Simulation summary

r²SCAN predicts that AgPO4 [C2/c] has a P–O nearest-neighbor distance of 1.54 Å and an Ag–O nearest-neighbor distance of 1.99 Å.
r²SCAN predicts that K2YNpO6 [Fm-3m] has a Np–O nearest-neighbor distance of 2.01 Å, an Y–O nearest-neighbor distance of 2.25 Å and a K–O nearest-neighbor distance of 3.01 Å.
r2SCAN+rVV10 predicts that BF3 [P2_1/c] has a B–F nearest-neighbor distance of 1.31 Å.
r²SCAN predicts that Ga2TiO5 [C2/c] has a Ga–O nearest-neighbor distance of 1.86 Å and a Ti–O nearest-neighbor distance of 1.93 Å.
r²SCAN predicts that ZrSnTe [I4/mmm] has a nearest-neighbour Sn–Sn distance of 2.90 Å and a Zr–Te nearest-neighbor distance of 3.08 Å.
r²SCAN predicts that Ca3Pd4Si2 [C2/m] has a Pd–Si nearest-neighbor distance of 2.48 Å and a Ca–Pd nearest-neighbor distance of 2.97 Å.
r²SCAN gives Hf4CuC3 [P6_3/mmc] a Hf–C nearest-neighbor distance of 2.25 Å and a Hf–Cu nearest-neighbor distance of 2.77 Å.
r2SCAN+rVV10 predicts that BaGeAs2 [C2/c] has a Ge–As nearest-neighbor distance of 2.42 Å and a Ba–As nearest-neighbor distance of 3.20 Å.
r²SCAN predicts that YCo2Al [Pmma] has a nearest-neighbour Co–Co distance of 2.43 Å, a Co–Al nearest-neighbor distance of 2.56 Å and an Y–Co nearest-neighbor distance of 2.82 Å.
r²SCAN predicts that Cs2Am3O6 [C2/m] has an Am–O nearest-neighbor distance of 2.29 Å and a Cs–O nearest-neighbor distance of 3.15 Å.
r²SCAN predicts that Li4CuAuSb2 [P-4m2] has a Cu–Sb nearest-neighbor distance of 2.72 Å, a Li–Sb nearest-neighbor distance of 2.72 Å, a Li–Au nearest-neighbor distance of 2.78 Å and a nearest-neighbour Li–Li distance of 2.78 Å.
r²SCAN gives Ag7Au2 [P-31m] a nearest-neighbour Ag–Ag distance of 2.89 Å and an Ag–Au nearest-neighbor distance of 2.90 Å.